SnSi₂Ge₃ (P3m1, no. 156) | GFN1-xTB (tight binding) (remark: without LO-TO splitting) | highest phonon wavenumber at q = 0 (without LO–TO splitting): 423 cm⁻¹